DFT results

Sc$_4$GaN$_5$ (scandium gallium nitride) (No. 12) by HSE06 => volume of the conventional unit cell 218.9 Å³, number of formula units Z 2, volume per atom 10.94 Å³
BaTe$_2$F$_{10}$ (No. 15) by HSE06+D3 => unit-cell volume 785.7 Å³, number of formula units Z 4
Hf$_3$Zr$_3$C (hafnium zirconium carbide) (No. 1) by BEEF-vdW => unit cell volume 144.8 Å³, number of atoms in the cell 7, volume per atom 20.68 Å³
HfPo (No. 194) by PET-MAD-S 1.6 (machine-learned potential) => conventional cell volume 101.0 Å³, number of atoms in the cell 4, volume per atom 25.25 Å³
YVN$_2$ (yttrium vanadium nitride) (No. 166) by SG4 => unit-cell volume (hexagonal axes, 12 atoms) 130.2 Å³, volume per atom 10.85 Å³
LiBF4 (Cc) by r2SCAN => volume of the conventional unit cell (24 atoms) 358.6 Å³, volume per atom 14.94 Å³
Sc$_3$In$_2$N$_5$ (scandium indium nitride) (No. 12) by SevenNet-0 (machine-learned potential) => volume of the conventional unit cell 241.8 Å³, number of formula units Z 2
Sc2WN4 (Fddd) by PBEsol => conventional cell volume 710.3 Å³, number of atoms in the cell 56
intermetallic Ni$_3$AgAu$_2$In$_6$ (No. 148) by HSE06 => conventional cell volume (hexagonal axes) 715.1 Å³, number of formula units Z 3, volume per atom 19.86 Å³
B2 ScAg (Pm-3m) by SCAN => unit cell volume (Z = 1) 39.16 Å³
intermetallic DyMnAl$_4$ (No. 51) by PBE => conventional cell volume (12 atoms) 211.9 Å³, volume per atom 17.66 Å³
InAgO (indium silver oxide) (No. 15) by SevenNet-0 (machine-learned potential) => volume of the unit cell (24 atoms) 483.9 Å³, volume per atom 20.16 Å³